Formula	Space group	Method	Hyperbolic bandwidth [eV]	Average interband ε₂ between 800 and 2500 nm
Sc5P4Se	I4/m	r2SCAN	0.00	3.1